Simulation summary

Within PET-OMAD-S (machine-learned potential), chalcopyrite MgSiP2 is found to have a unit-cell volume of 331.4 Å³, a number of formula units Z of 4 and a volume per atom of 20.71 Å³. 3R-InCuO2 was studied in PET-MAD-S 1.6+D3(BJ) (machine-learned potential), where its unit-cell volume (hexagonal axes, 12 atoms) equals 162.0 Å³. monoclinic Sn2Ca [C2/m, #12] was studied in r2SCAN+rVV10, where its unit-cell volume (12 atoms) equals 320.8 Å³. Within HSEsol, Mg3ZnTe4 [P-43m] is found to have a unit-cell volume of 254.0 Å³, a number of atoms in the cell of 8 and a volume per atom of 31.75 Å³. Within SevenNet-0 (machine-learned potential), Ti3Rh2NiGa2Al [Amm2] is found to have a unit-cell volume of 265.2 Å³ and a number of atoms in the cell of 18. Within PBEsol, tetragonal Cu2CeP2 [I4/mmm, #139] is found to have a unit-cell volume of 154.6 Å³ and a number of atoms in the cell of 10. Within r2SCAN+U, huntite-type NdFe3B4O12 is found to have a unit-cell volume (hexagonal axes) of 612.0 Å³ and a number of formula units Z of 3. Within r²SCAN, Ba4Pd3Si16As4 [P-43n] is found to have a unit-cell volume of 1142 Å³ and a number of formula units Z of 2. Within PBE, rhombohedral ordered In0.5Al0.5N [R-3m, #166] is found to have a unit-cell volume (hexagonal axes, 12 atoms) of 128.6 Å³ and a volume per atom of 10.72 Å³. Within PBEsol, wurtzite InSb is found to have a unit-cell volume of 138.6 Å³ and a number of formula units Z of 2. Within HSE06+D3, monoclinic AsS16F48N15 [Cm, #8] is found to have a unit-cell volume (160 atoms) of 2594 Å³. cubic Ti3Al3Na4O12Cl [P-43n, #218] was studied in r²SCAN, where its unit-cell volume equals 777.9 Å³, its number of formula units Z equals 2 and its volume per atom equals 16.91 Å³.